Computed values

1. Ca2InP3Pd7 (space group I-4m2, No. 119): DFT-r2SCAN perceptual lightness L* 78, CIELAB a* 1, CIELAB b* 4, C*ab 4
2. CuSb5Ti10 (space group I422, No. 97): DFT-r2SCAN perceptual lightness L* 71, CIELAB a* 5, CIELAB b* 1, C*ab 5
3. CaSbY (space group I4/mmm, No. 139): r²SCAN+rVV10 perceptual lightness L* 63, CIELAB a* 1, CIELAB b* -10, C*ab 10
4. CaNiSn (space group C2/m, No. 12): DFT-r2SCAN perceptual lightness L* 74, CIELAB a* 0.00, CIELAB b* 9, C*ab 9
5. NSc3Se (space group Cmcm, No. 63): DFT-r2SCAN perceptual lightness L* 68, CIELAB a* 3, CIELAB b* 11, C*ab 11
6. Mo3W (space group Immm, No. 71): DFT-r2SCAN perceptual lightness L* 81, CIELAB a* 1, CIELAB b* -1, C*ab 1
7. Au4Ca3Sn2Zn2 (space group P-3m1, No. 164): DFT-r2SCAN perceptual lightness L* 82, CIELAB a* 2, CIELAB b* 7, C*ab 7
8. Ca2IrZn (space group Amm2): DFT-r2SCAN perceptual lightness L* 77, CIELAB a* -1, CIELAB b* 4, C*ab 4